Calculated properties

Hg2PtCu3 in P-3m1 by r2SCAN -> frequency of the lowest Γ-point optical mode (negative values denote imaginary frequencies) 56.98 cm-1
monoclinic K2TeCl6, electrons in the conduction band by HSE06 + SOC -> max. power factor/τ (T = 300 K) 6.1 ×10¹⁰ W/(m K² s), max. power factor/τ (T = 600 K) 9.3 ×10¹⁰ W/(m K² s), max. power factor/τ (T = 900 K) 9.0 ×10¹⁰ W/(m K² s)